DFT results

Within r²SCAN+rVV10, cesium potassium thallium chloride (CsKTlCl₃) (P2₁/m) is found to have a number of 5p electrons per cesium atom in filled states of 6.0, an occupied Cs 5p band center relative to the valence band maximum of -6.57 eV, a number of 3p electrons per potassium atom in filled states of 6.0, an occupied K 3p band center relative to the valence band maximum of -11.75 eV, a number of 6s electrons per thallium atom in filled states of 1.9 and an occupied Tl 6s band center relative to the valence band maximum of -3.17 eV.